Compound & Space group & Case & Method & Remark & Result \\
\hline
AgAu$_2$Zn$_8$ & Immm & - & r2SCAN meta-GGA & - & shear modulus 26.8 GPa; modulus of elasticity 74.0 GPa; Poisson's ratio 0.38; ρ$_{calc}$ 9.95 g/cm3; inverse volume compressibility 96.0 GPa; elastic anisotropy (universal index) 3.4 \\
SrCaZnN$_2$ & I4mm & - & HSE06 + SOC & - & intrinsic Seebeck coefficient at 900 K -75 μV K⁻¹ \\
ordered Cd$_{0.25}$Hg$_{0.75}$S & I$\bar{4}$2m & - & Stillinger-Weber (force field) & - & volume 25.1 A^3/atom \\
VPt$_5$ & Cmmm & - & r2SCAN meta-GGA & - & minimum vanadium–platinum bond distance d$_{min}$ 2.69 Å; shortest Pt–Pt distance 2.71 Å \\
(10$\bar{1}$4)-oriented YPaC$_2$ surface & R$\bar{3}$m & - & r2SCAN meta-GGA & - & vacuum work function 3.05 eV \\
C10H7N3 & P-1 & - & DFT-LDA & - & computed VBM–CBM gap 2.16 eV \\
AuIn$_3$O$_6$ & P$\bar{1}$ & - & r2SCAN meta-GGA & - & 1D u$_{rms}$(Au) at 0 K 0.027 Å; 1D u$_{rms}$(In) at 0 K 0.033 Å; 1D u$_{rms}$(O) at 0 K 0.054 Å \\
cubic Y2O3 & Ia-3 & N on O's site next to N on O's site & HSE06 hybrid DFT & - & total magnetisation (charge state +3) 1 μ_B; total magnetisation (charge state +2) 2 μ_B; total magnetisation (charge state +1) 1 μ_B; total magnetisation (charge state -2) 0 μ_B \\
TiNbB$_4$ & P6/mmm & - & r2SCAN meta-GGA & - & interband contribution to ε$_2$ at 3 eV 13; interband contribution to ε$_2$ at 5 eV 9.3 \\
TaSb & P2$_1$3 & - & PET-OMat-S (machine-learned potential) & - & isotropic shear modulus μ (Hill approximation) 50.74 GPa; Young's modulus E in the Hill approximation 135.6 GPa; elastic constant C$_{11}$ 196.0 GPa; elastic constant C$_{12}$ 109.4 GPa; elastic constant C$_{44}$ 56.42 GPa; VRH Poisson's ratio 0.337 \\
Ti$_5$MoMn$_6$ & - & (001) film, roughly 12 Å in thickness, a {110} face of the cubic parent, outermost titanium substituted with niobium & r2SCAN meta-GGA & doubtful & electronic DOS in a window of about ±0.2 eV centered on the Fermi energy 0.598 states/eV per atom; spin polarization around the Fermi energy -39.36 %; maximum local spin moment 2.832 μ_B \\
LaPt$_8$As$_2$ & C2/m & - & r2SCAN meta-GGA & - & logarithmic moment ω$_{log}$ of the Eliashberg spectral function at the r2SCAN level 8.8 meV; r2SCAN London penetration depth λ$_L$ in the clean limit 68 nm; coherence length ξ of the defect-free superconductor calculated with the r2SCAN functional 3681 nm; electron–phonon coupling constant times mean square phonon energy in r2SCAN 53 meV² \\
ordered MgZr$_{0.5}$Ti$_{0.5}$ & P4mm & - & r2SCAN meta-GGA & - & magnetic moment on the zirconium atom -0.05 μ_B; magnetic moment on the titanium atom 0.15 μ_B \\
CrFeRh$_2$ & Pmmm & - & r2SCAN meta-GGA & - & shear modulus 116 GPa; modulus of elasticity 293 GPa; Poisson's ratio 0.26; ρ$_{calc}$ 9.83 g/cm3; inverse volume compressibility 203 GPa; elastic anisotropy (universal index) 0.88 \\
Li$_2$BeTiO$_4$ & I$\bar{4}$ & - & r2SCAN meta-GGA & - & shear modulus 53 GPa; modulus of elasticity 136 GPa \\
La$_2$Pd$_2$O$_5$ & P4$_2$/m & - & HSE06+BSE & doubtful & binding energy E$_b$ of the lowest-energy direct exciton 0.781 eV; lowest optically allowed excitonic transition energy 2.618 eV \\